Within r2SCAN+rVV10, Tl2CeNp2S6 (space group C2/m) is found to have an electron density of states mass of 1.5 m_e, an effective density of conduction states at 300 K of 4.4e+19 per cm³, a distance to the next conduction band of its spin of 0.10 eV, a distance to the conduction bottom of the other spin of 0.78 eV, a hole mass of 5.2 m_e and a hole density of states mass of 6.2 m_e.